According to r2SCAN meta-GGA, MnNi3Ge2 (#194) has a Ni–Ge nearest-neighbor distance of 2.33 Å and a Mn–Ni nearest-neighbor distance of 2.66 Å.
At the r2SCAN meta-GGA level, the (0 0 1) Ag2HgSiS4 surface (#121) (terminated by a half layer of Ag over 2 S, from the bulk band edges) shows a surface ionization potential (IP) of 5.19 eV.
According to r2SCAN meta-GGA, substitutional Be on the Al or Ga site at the Al0.25Ga0.75N/GaN(0001) heterointerface (0.95 × 10¹⁴ atoms per square centimeter) has an E(solute at interface) − E(solute in bulk GaN) of 0.00 eV and an E(solute at interface) − E(solute in bulk Al0.25Ga0.75N) of -0.14 eV.
At the r2SCAN+U level, pyrochlore Hg2Ni2OF6 shows a m_e* (DOS) of 0.43 m_0, a conduction band effective density of states N_c at 300 K of 7e+18 cm⁻³, a ΔE to next CB (same spin) of 3.24 eV, a hole effective mass m_p* of 2.1 m_0, a m_h* (DOS) of 2.2 m_0 and an effective density of states for holes at T = 300 K of 8e+19 cm⁻³.
At the r2SCAN meta-GGA level, LaPdIrO6 (#163) shows an atomic volume of 13.5 Å3/atom.
At the r2SCAN meta-GGA level, clinopyroxene CaMgSi2O6 shows a band-gap shift per unit pressure of 61.8 meV/GPa, a computed band-gap deformation potential dE_g/d ln V of -6.92 eV, a computed volume deformation potential of the minimum direct band gap of -6.92 eV and a bulk modulus of 112 GPa. As measured, it has a bulk modulus of 114 GPa (diopside, 298 K, isothermal).
According to MS0, Pt5Zn3 (#65) has a formation energy of -0.45 eV per atom.
According to r2SCAN meta-GGA, PrNi2Bi2 (#129) has a spectral reflectance R(λ) at 450 nm of 42 %, a spectral reflectance R(λ) at 550 nm of 52 %, a spectral reflectance R(λ) at 633 nm of 54 % and a spectral reflectance R(λ) at 650 nm of 55 %.
At the r2SCAN meta-GGA level, Y3CSb (#127) (remark: metallic, and in good metals electrons carry most of the heat) shows a B/G of 1.61, a v_l of 5.22 km/s, a transverse elastic wave velocity v_t of 3.04 km/s, a Debye sound velocity v_D of 3.37 km/s, a Debye characteristic temperature of 352 K and a glass limit of κ_lat of 0.77 W m-1 K-1.
At the r2SCAN + spin-orbit coupling level, holes in LaF3 (P-3c1) shows a thermoelectric power at 900 K and a carrier density of 1e+18 cm⁻³ of 829 uV/K, a thermoelectric power at 900 K and a carrier density of 1e+19 cm⁻³ of 631 uV/K, a thermoelectric power at 900 K and a carrier density of 1e+20 cm⁻³ of 433 uV/K and a thermoelectric power at 900 K and a carrier density of 1e+21 cm⁻³ of 240 uV/K.
At the r2SCAN+U level, the (0001) BaCo2(PO4)2 surface (#148) (terminated by Co over 3 O) shows a Co surface-atom displacement along the outward normal, referenced to the slab center of -0.66 Å.
According to r2SCAN+rVV10 with HSE06 band edges, Pm-3m SrHg(111) on Pnma GeS(100) (remark: this method failed a lab check: a barrier's change between two metals on one substrate) has an n-SBH of 0.69 eV and a p-SBH of 1.00 eV.